Simulation summary

La3O4Br (space group P4/mmm)
functional: PET-MAD-S 1.6 (machine-learned potential)
lowest zone-center optical phonon frequency (negative if imaginary): 37.94 cm-1

orthorhombic InYO₃, biaxially strained by -1.5% in the (001) plane
functional: GGA-PBEsol
lowest zone-center optical phonon frequency (negative if imaginary): -37.68 cm-1

Ti5Ir (space group Cmmm)
functional: MACE-MPA-0 (machine-learned potential)
lowest zone-center optical phonon frequency (negative if imaginary): 97.66 cm-1

Ba₂KO₆At (space group R3̄)
functional: HSE
lowest zone-center optical phonon frequency (negative if imaginary): 47.10 cm-1

SnPt₂Rh (space group P4/mmm), uniaxial [110] strain of -1.2%
functional: GGA-PBEsol
lowest zone-center optical phonon frequency (negative if imaginary): 100.9 cm-1

In₈Au₂PdNi (space group I4/mmm), keeping the NiPdAu₂Sn₈ lattice
functional: MACE-MPA-0 (machine-learned potential)
lowest zone-center optical phonon frequency (negative if imaginary): 50.40 cm-1

Sn₇Co₂Ca (space group I4/mmm)
functional: MACE-MPA-0 (machine-learned potential)
lowest zone-center optical phonon frequency (negative if imaginary): 38.98 cm-1

AlCsSe₃ (space group Cc), biaxially strained by +1.6% in the (001) plane
functional: B3LYP
lowest zone-center optical phonon frequency (negative if imaginary): 15.35 cm-1

In₅CoLa (space group P4/mmm)
functional: PET-OMat-S (machine-learned potential)
lowest zone-center optical phonon frequency (negative if imaginary): 59.60 cm-1

Tl₃CuAs₂Se₂ (space group P4̄m2)
functional: r²SCAN
lowest zone-center optical phonon frequency (negative if imaginary): 23.91 cm-1
direction-averaged lattice contribution to the thermal conductivity at 300 K: 3.284 W/m·K
lattice thermal conductivity κ_⊥ (normal to c) at 300 K: 3.571 W/m·K
average lattice thermal conductivity of the isotopically pure crystal at 300 K: 3.292 W/m·K

OsBeGe (space group I4mm)
functional: N12
lowest zone-center optical phonon frequency (negative if imaginary): 182.9 cm-1
mean clamped-ion dielectric constant: 17.71
static refractive index n(0) averaged over directions: 4.208

ZnSiP₂ (space group Pna2₁)
functional: HSE
lowest zone-center optical phonon frequency (negative if imaginary): 86.65 cm-1

Li2ZrO3 (space group Cmmm)
functional: WC
lowest zone-center optical phonon frequency (negative if imaginary): 228.2 cm-1

Zn₃CuAgLa (space group P6̄m2)
functional: GGA-PBEsol
lowest zone-center optical phonon frequency (negative if imaginary): 86.45 cm-1
ab-plane electron-phonon resistivity at 300 K: 21.66 μΩ·cm
phonon contribution to the c-axis resistivity at 300 K: 17.44 μΩ·cm
e-ph coupling constant: 0.432
electron mean free path (EMFP) at 300 K: 6.917 nm

RuScCa₂O₆ (space group Fm3̄m)
functional: HSEsol
remark: not the ground state
lowest zone-center optical phonon frequency (negative if imaginary): -224.7 cm-1

rhombohedral NbKO₃ (space group R3m)
functional: GGA-PBEsol
lowest zone-center optical phonon frequency (negative if imaginary): 179.4 cm-1
direction-averaged lattice contribution to the thermal conductivity at 300 K: 8.878 W/m·K
lattice thermal conductivity κ_⊥ (normal to c) at 300 K: 9.223 W/m·K
κ_L,c(300 K): 8.186 W/m·K
average lattice thermal conductivity of the isotopically pure crystal at 300 K: 8.934 W/m·K
experiment: NbKO3 (orthorhombic, Amm2): thermal conductivity 4 W/(m K)

V2Mn3Au (space group P63/mmc)
functional: MACE-MPA-0 (machine-learned potential)
lowest zone-center optical phonon frequency (negative if imaginary): 33.16 cm-1

LiSnP (space group R-3m)
functional: SevenNet-0 (machine-learned potential)
lowest zone-center optical phonon frequency (negative if imaginary): 42.40 cm-1

ZrGeO₄ (space group I4₁md)
functional: MACE-MPA-0 (machine-learned potential)
lowest zone-center optical phonon frequency (negative if imaginary): 81.30 cm-1

AlB2-type NbB2 (space group P6/mmm), +0.8% biaxial strain in the (10-10) plane
functional: PBEsol+SOC
lowest zone-center optical phonon frequency (negative if imaginary): 416.2 cm-1

Bi₂Be₂LiNa (space group P3̄m1)
functional: r²SCAN
lowest zone-center optical phonon frequency (negative if imaginary): 29.88 cm-1

W₃SiGe₅ (space group C2), strained +3.6% in shear between [001] and [010]
functional: PET-MAD-S 1.6 (machine-learned potential)
lowest zone-center optical phonon frequency (negative if imaginary): 120.8 cm-1

AlV₅ (space group Cmmm)
functional: PET-MAD-S 1.6 (machine-learned potential)
lowest zone-center optical phonon frequency (negative if imaginary): 145.1 cm-1

Pt₂SnSe₆ (space group P3̄m1), biaxially strained by +1% in the (0001) plane
functional: rVV10
lowest zone-center optical phonon frequency (negative if imaginary): 25.14 cm-1

Zn₆S₅Se (space group Pmm2)
functional: GGA-PBEsol
lowest zone-center optical phonon frequency (negative if imaginary): 53.75 cm-1
direction-averaged lattice contribution to the thermal conductivity at 300 K: 21.04 W/m·K
average lattice thermal conductivity of the isotopically pure crystal at 300 K: 22.32 W/m·K

AlGa2PAs2 (space group I-4m2), +3% uniaxial strain along [100]
functional: GGA-PBEsol
lowest zone-center optical phonon frequency (negative if imaginary): 80.52 cm-1

GaSc₂P (space group Cmcm)
functional: r²SCAN
lowest zone-center optical phonon frequency (negative if imaginary): 82.29 cm-1

Al7PAs6 (space group R3m)
functional: GGA-PBEsol
lowest zone-center optical phonon frequency (negative if imaginary): 40.57 cm-1
mean clamped-ion dielectric constant: 9.323
direction-averaged lattice contribution to the thermal conductivity at 300 K: 46.51 W/m·K
lattice thermal conductivity κ_⊥ (normal to c) at 300 K: 51.02 W/m·K
κ_L,c(300 K): 37.48 W/m·K
average lattice thermal conductivity of the isotopically pure crystal at 300 K: 46.51 W/m·K

Ni₂Fe₇ (space group P3̄m1)
functional: PET-OMat-S (machine-learned potential)
lowest zone-center optical phonon frequency (negative if imaginary): 119.2 cm-1

Zn₃CdSe₂Te₂ (space group R3m), uniaxial [112̄0] strain of +1.5%
functional: r²SCAN
lowest zone-center optical phonon frequency (negative if imaginary): 28.31 cm-1

RhAgKRbH₆ (space group P3m1)
functional: GGA-PBEsol
lowest zone-center optical phonon frequency (negative if imaginary): 13.23 cm-1
mean clamped-ion dielectric constant: 3.779
static refractive index n(0) averaged over directions: 1.944
birefringence (n_e − n_o): 0.493

Al₂ZnW (space group I4̄m2)
functional: LDA+SOC
lowest zone-center optical phonon frequency (negative if imaginary): 136.1 cm-1